First-principles data

## Cd2ZnS3 (Imm2)
Stillinger-Weber (force field) results
unit cell volume (12 atoms): 276.1 Å³

## NaNiPO4 (sodium nickel phosphate) (Fdd2)
hybrid DFT (HSE06) results
unit cell volume (56 atoms): 609.8 Å³

## MgCuP (F-43m)
PBEsol+D3(BJ) results
unit cell volume (12 atoms): 184.6 Å³

## Ra4Sr2Se5S (C2/m)
PET-MAD-S 1.6+D3(BJ) (machine-learned potential) results
unit cell volume: 855.4 Å³
number of formula units Z: 2

## AlAgSeS (P3m1)
hybrid DFT (HSE06) results
unit cell volume: 238.7 Å³
number of atoms in the cell: 12

## YMnTeO6 (C2/c)
r2SCAN+U results
unit cell volume (Z = 4): 448.2 Å³

## Tl2Te3 (Cc)
DFT (LDA) results
unit cell volume (Z = 4): 638.4 Å³
volume per atom: 31.92 Å³

## Hf4ZrC5 (R-3m)
DFT-PBEsol results
unit cell volume (hexagonal axes): 369.4 Å³
number of atoms in the cell: 30

## AsS (arsenic monosulfide) (C2/m)
rVV10 results
unit cell volume (Z = 4): 194.5 Å³

## Hf4ZrVN4 (Cm)
MACE-MPA-0 (machine-learned potential) results
unit cell volume: 269.8 Å³
number of formula units Z: 2

## L10 CoNi
DFT-PBEsol results
unit cell volume: 20.72 Å³
number of formula units Z: 1

## NaTlOsBr6 (P-31c)
r2SCAN+rVV10 results
unit cell volume: 569.0 Å³
number of formula units Z: 2
volume per atom: 31.61 Å³